DFT results

orthorhombic Ti5In3 (space group Cmmm, No. 65), Sn atom occupying an In lattice site (SnIn) (next to 4 In and 8 Ti), sublattice concentration 1/12 by hybrid DFT (HSE06) → substitution energy -0.21 eV